{"formula": "CuRh2O6", "sg": "Pnnm", "xc": "r²SCAN+U+rVV10", "shear modulus G [GPa]": 90, "Young's modulus E [GPa]": 233}
{"formula": "V5MoCr4", "sg": "P4/mmm", "xc": "r2SCAN", "shear modulus G [GPa]": 64.7, "Young's modulus E [GPa]": 169, "negative ratio of transverse to axial strain": 0.31, "theoretical density [g cm⁻³]": 7.09, "bulk modulus (K) [GPa]": 145, "universal anisotropy index A^U": 1.0}
{"formula": "La2PdSn3", "sg": "Cm", "xc": "r2SCAN", "shear modulus G [GPa]": 28.5, "Young's modulus E [GPa]": 75.2, "negative ratio of transverse to axial strain": 0.32, "theoretical density [g cm⁻³]": 7.66, "bulk modulus (K) [GPa]": 68.6, "universal anisotropy index A^U": 0.78}
{"formula": "TlIn5Se7", "sg": "P21/m", "xc": "r²SCAN+rVV10", "shear modulus G [GPa]": 21.9, "Young's modulus E [GPa]": 56.1, "negative ratio of transverse to axial strain": 0.28, "theoretical density [g cm⁻³]": 6.54, "bulk modulus (K) [GPa]": 42.0, "universal anisotropy index A^U": 0.34}
{"formula": "Ta6AlSb", "sg": "Pm-3", "xc": "r2SCAN", "shear modulus G [GPa]": 52.0, "Young's modulus E [GPa]": 143, "negative ratio of transverse to axial strain": 0.38, "theoretical density [g cm⁻³]": 14.3, "bulk modulus (K) [GPa]": 193, "universal anisotropy index A^U": 0.57}
{"formula": "RhIr3Al4", "sg": "I4/mmm", "xc": "r2SCAN", "shear modulus G [GPa]": 117, "Young's modulus E [GPa]": 302, "negative ratio of transverse to axial strain": 0.29, "theoretical density [g cm⁻³]": 12.2, "bulk modulus (K) [GPa]": 242, "universal anisotropy index A^U": 0.19}
{"formula": "Ag6NiF8", "sg": "R-3", "xc": "r²SCAN+U", "shear modulus G [GPa]": 16.0, "Young's modulus E [GPa]": 45.0, "negative ratio of transverse to axial strain": 0.40, "theoretical density [g cm⁻³]": 6.98, "bulk modulus (K) [GPa]": 78.2, "universal anisotropy index A^U": 0.70}
{"formula": "BaYZr3Os2SnS", "sg": "P4/nmm", "xc": "r2SCAN", "shear modulus G [GPa]": 48, "Young's modulus E [GPa]": 121}
{"formula": "MnCr2Se4", "sg": "Fd-3m", "xc": "r2SCAN", "shear modulus G [GPa]": 29.3, "Young's modulus E [GPa]": 77.7, "negative ratio of transverse to axial strain": 0.33, "theoretical density [g cm⁻³]": 5.21, "bulk modulus (K) [GPa]": 75.0, "universal anisotropy index A^U": 0.36}
{"formula": "ZnTe", "sg": "F-43m", "xc": "r²SCAN+rVV10", "shear modulus G [GPa]": 25, "Young's modulus E [GPa]": 65, "measured": "shear modulus = 23.5 GPa, Young's modulus = 61.1 GPa"}
{"formula": "C10H24BrN2NaO5", "sg": "C2", "xc": "r²SCAN+rVV10", "shear modulus G [GPa]": 6.8, "Young's modulus E [GPa]": 18.3, "negative ratio of transverse to axial strain": 0.34, "theoretical density [g cm⁻³]": 1.64, "bulk modulus (K) [GPa]": 19.4, "universal anisotropy index A^U": 0.42}
{"formula": "NbWCr2", "sg": "Fm-3m", "xc": "r2SCAN", "shear modulus G [GPa]": 92.9, "Young's modulus E [GPa]": 247, "negative ratio of transverse to axial strain": 0.33, "theoretical density [g cm⁻³]": 11.2, "bulk modulus (K) [GPa]": 239, "universal anisotropy index A^U": 0.86}